First-principles data

We ran vdW-DF3-opt2 on FeWP2 [P-6m2] (remark: doubtful: it includes the strain energy of another functional's geometry) and found that its relative energy vs. P63/mmc ordering is 59.84 meV atom⁻¹.